Calculated properties

Mg3NiRh2Sn3 in P-62m was studied in r2SCAN, where its ρ × λ (worst axis) equals 17.3 ×10⁻¹⁶ Ω m².
Within r2SCAN, BiNa4Pu3S8 in R-3m is found to have a √⟨u_c²⟩ of S at 298 K of 0.102 Å and a 298 K rms displacement ⟨u_⊥c²⟩^(1/2) of sulfur atoms of 0.098 Å.
Cu2(CH4N2S)(CN)2 in P21 was studied in r²SCAN + SOC, where its valence-band spin splitting Δv equals 11 meV and its spin-orbit-induced spin splitting in the conduction band equals 0.00 meV.
O3Ru in P6322 was studied in r2SCAN, where its σ_abs/V for a small spherical nanoparticle in water at λ = 400–700 nm equals 21 μm²/μm³ and its σ_abs/V for a small spherical nanoparticle in water at λ = 700–1350 nm equals 5.5 μm²/μm³.